Calculated properties

Crystal; Space group; System; Theory; Remark; Result
alpha-quartz silica; P3₂21, trigonal; Na at an interstitial site paired with Al substituting for Si (Naᵢ–Al_Si); PBE0; -; transition level above valence band (+1/0) 0.83 eV
Y₂OS₂; P2₁/c, monoclinic; Nd substituting for Y (NdY), 4e Wyckoff site, (x, y, z) = (0.36, 0.55, 0.25); r2SCAN with HSE06 band edges; 4f levels left out; "transition level above valence band (+1/0) 0.09 eV; transition level below conduction band (+1/0) 3.49 eV"
Ba2YTaO6; I4/m; Ta vacancy; DD-RSH-CAM; further charges may be stable; "transition level above valence band (+3/-1) 2.62 eV; transition level below conduction band (+3/-1) 3.70 eV; transition level above valence band (-1/-5) 2.98 eV; transition level below conduction band (-1/-5) 3.34 eV"
Mg₂TeSe; I4̄2d, tetragonal; H at an interstitial site (Hᵢ); HSE06; -; "transition level above valence band (+1/-1) 1.58 eV; transition level below conduction band (+1/-1) 1.69 eV"
Ba₃TiS₅; I4/mcm, tetragonal; K substituting for Ba (KBa), 8h site at (0.16, 0.66, 0); r2SCAN+rVV10 with HSE06 band edges; -; "transition level above valence band (0/-1) 0.34 eV; transition level below conduction band (0/-1) 1.86 eV"
NaVO₂F₂; P2₁, monoclinic; F antisite on the O site (F_O), at (0.41, 0.51, 0.86), Wyckoff 2a; HSE06; further charges may be stable; "transition level above valence band (+1/0) 2.65 eV; transition level below conduction band (+1/0) 1.21 eV"
wurtzite aluminum nitride; P6₃mc, hexagonal; Li substituting for Al paired with Li substituting for Al (LiAl–LiAl); PBE0; "the host may rearrange around Li_Al–Li_Al(0); Li_Al–Li_Al can rearrange into a lower defect"; transition level above valence band (0/-1) 2.03 eV
Na₃SmBr₆; R3̄, rhombohedral; interstitial Sm (Smᵢ); r2SCAN+rVV10 with HSE06 band edges; 4f levels left out; "transition level above valence band (+3/+2) 2.92 eV; transition level below conduction band (+3/+2) 2.66 eV; transition level above valence band (+2/+1) 3.72 eV; transition level below conduction band (+2/+1) 1.87 eV; transition level above valence band (+1/0) 4.36 eV; transition level below conduction band (+1/0) 1.23 eV"
clinocervantite (antimony tetroxide); -; C substituting for O (CO), 8f site, fractional coordinates 0.19, 0.45, 0.68; DD-RSH-CAM; -; "transition level above valence band (+4/+3) 0.76 eV; transition level below conduction band (+4/+3) 3.47 eV; transition level above valence band (+3/+2) 0.80 eV; transition level below conduction band (+3/+2) 3.44 eV; transition level above valence band (+2/0) 2.18 eV; transition level below conduction band (+2/0) 2.06 eV"
monoclinic zirconia; P2₁/c, monoclinic; Si substituting for Zr paired with Ca substituting for Zr (SiZr–CaZr); r²SCAN; the host may rearrange around Ca_Zr–Si_Zr(0); transition level above valence band (0/-2) 0.80 eV
Ag₂GeTe₂S; Cmc2₁, orthorhombic; F substituting for Te (FTe); HSE06; -; "transition level above valence band (+1/-1) 0.41 eV; transition level below conduction band (+1/-1) 0.28 eV"
TbBi2O4Br; P4/mmm; Pb on Bi's site; r2SCAN with HSE06 band edges; 4f levels left out; "transition level above valence band (0/-1) 0.68 eV; transition level below conduction band (0/-1) 1.59 eV"
As₂Se₂S; C2/m, monoclinic; Se vacancy (VSe), 4i position, fractional coordinates 0.48, 0, 0.72; HSE06; -; "transition level above valence band (+2/-2) 0.68 eV; transition level below conduction band (+2/-2) 0.43 eV"
LaBiOSe₂; P4/nmm, tetragonal; O vacancy (VO); DD-RSH-CAM; "further charges may be stable; By its imaginary polar vibration the perfect crystal would distort at 0 K, and these numbers are for the undistorted form"; "transition level above valence band (+2/+1) 0.92 eV; transition level below conduction band (+2/+1) 0.00 eV; transition level above valence band (+1/0) 0.92 eV; transition level below conduction band (+1/0) 0.00 eV"
Bi₂MgO₄; C2/m, monoclinic; interstitial O (Oᵢ); HSE06; further charges may be stable; "transition level above valence band (-1/-2) 1.52 eV; transition level below conduction band (-1/-2) 1.71 eV"
Hf₃O₃N₂; Cm, monoclinic; Al substituting for Hf (AlHf), at (0.73, 0, 0.88), Wyckoff 2a; HSE06; -; "transition level above valence band (0/-1) 0.99 eV; transition level below conduction band (0/-1) 3.55 eV"
MgZn7Se8; F-43m; Ti on Mg's site; r2SCAN with HSE06 band edges; further charges may be stable; "transition level above valence band (+2/+1) 0.79 eV; transition level below conduction band (+2/+1) 1.70 eV; transition level above valence band (+1/0) 1.63 eV; transition level below conduction band (+1/0) 0.86 eV"
stannite copper zinc silicon sulfide; I4̄2m, tetragonal; Cu antisite on the Zn site (CuZn); HSE06; -; "transition level above valence band (0/-1) 0.35 eV; transition level below conduction band (0/-1) 2.19 eV"
zinc-blende ZnSe; F-43m; Mo on Zn's site; HSE06; -; "transition level above valence band (+2/+1) 0.80 eV; transition level below conduction band (+2/+1) 1.62 eV"
Mg₃Se₂S; Cc, monoclinic; H at an interstitial site (Hᵢ); r2SCAN+rVV10 with HSE06 band edges; -; "transition level above valence band (+1/-1) 1.99 eV; transition level below conduction band (+1/-1) 1.86 eV"
Bi₂Si₃O₉; P6₃/m, hexagonal; interstitial Si (Siᵢ); HSE06; -; "transition level above valence band (+4/+3) 2.77 eV; transition level below conduction band (+4/+3) 2.32 eV; transition level above valence band (+3/+2) 2.82 eV; transition level below conduction band (+3/+2) 2.26 eV; transition level above valence band (+2/+1) 3.32 eV; transition level below conduction band (+2/+1) 1.77 eV"
1T-SnSeS; -; interstitial S (Sᵢ); HSE06; further charges may be stable; "transition level above valence band (+4/+2) 0.54 eV; transition level below conduction band (+4/+2) 1.08 eV; transition level above valence band (+2/0) 0.66 eV; transition level below conduction band (+2/0) 0.96 eV"
YScO₂(O₂); Cm, monoclinic; S substituting for O (SO), at (0.78, 0, 0.66), Wyckoff 2a; r2SCAN with HSE06 band edges; -; "transition level above valence band (+4/+3) 1.08 eV; transition level below conduction band (+4/+3) 4.37 eV"
PrHo₃S₆; P2₁/m, monoclinic; Mg substituting for Ho (MgHo), 2e Wyckoff site, (x, y, z) = (0.16, 0.25, 0.59); r2SCAN with HSE06 band edges; "further charges may be stable; 4f levels left out"; "transition level above valence band (+1/-1) 0.18 eV; transition level below conduction band (+1/-1) 1.61 eV"
scandium vanadate; Cmcm, orthorhombic; Sc vacancy (Vac_Sc); r2SCAN with HSE06 band edges; further charges may be stable; "transition level above valence band (-2/-3) 1.66 eV; transition level below conduction band (-2/-3) 2.97 eV"
Mg2B24C; P-4n2; Al on C's site; HSE06; -; "transition level above valence band (+3/+1) 0.09 eV; transition level below conduction band (+3/+1) 3.30 eV; transition level above valence band (+1/0) 0.87 eV; transition level below conduction band (+1/0) 2.52 eV; transition level above valence band (0/-1) 1.52 eV; transition level below conduction band (0/-1) 1.87 eV"
Li4WO5; P-1; V on Li's site, site 2i at 0.07 0.19 0.7; r2SCAN with HSE06 band edges; further charges may be stable; "transition level above valence band (+4/+3) 2.14 eV; transition level below conduction band (+4/+3) 2.92 eV; transition level above valence band (+3/+2) 2.49 eV; transition level below conduction band (+3/+2) 2.57 eV; transition level above valence band (+2/+1) 3.40 eV; transition level below conduction band (+2/+1) 1.66 eV"
lithium hexatitanate; C2/m, monoclinic; F substituting for O (FO), 4i position, fractional coordinates 0.16, 0, 0.9; HSE06; further charges may be stable; "transition level above valence band (+1/0) 3.93 eV; transition level below conduction band (+1/0) 0.70 eV"
Hg2ZnS3; Cmc21; Li on Zn's site; HSE06; -; "transition level above valence band (+1/-1) 0.41 eV; transition level below conduction band (+1/-1) 0.85 eV"
Na₂Ga₂GeO₆; C2/m, monoclinic; Ge vacancy (VGe); r2SCAN with HSE06 band edges; further charges may be stable; "transition level above valence band (+1/0) 1.41 eV; transition level below conduction band (+1/0) 3.74 eV; transition level above valence band (-3/-4) 4.04 eV; transition level below conduction band (-3/-4) 1.11 eV"
wurtzite zinc oxide; -; Si substituting for Zn paired with Ag substituting for Zn (SiZn–AgZn); PBE0; -; transition level above valence band (+2/+1) 0.74 eV
alpha-quartz GeO2; P3121; F on O's site next to Si on Ge's site; HSE06; F_O–Si_Ge(-1) has rearranged away from the named sites; "transition level above valence band (+1/-1) 4.46 eV; transition level below conduction band (+1/-1) 1.01 eV"